First-principles data

Task: estimate the DFT-PBE result for orthorhombic Hf$_{4}$Zr$_{3}$Mn [Pmm2, No. 25] (remark: another spin order may be lower).
Answer: magnetic moment per formula unit 3.49 μB

Q: What does DFT (LDA) give for cubic AcTe [Fm$\bar{3}$m, No. 225]?
A: The magnetic moment per formula unit is 0.00 μB.

Q: What does DFT-PBEsol give for trigonal CoPtNi [P3m1, No. 156] (remark: another spin order may be lower)?
A: The magnetic moment per formula unit is 2.66 μB.

Task: estimate the r2SCAN+rVV10 result for triclinic ErYO$_{2}$(SeO$_{4}$) [P$\bar{1}$, No. 2] (remark: 4f moments left out).
Answer: magnetic moment per formula unit 0.00 μB